According to EAM (force field), L12 AuPd₃ has an alloy formation energy referenced to the Fm3̄m phases of palladium and gold of -29.40 meV atom⁻¹.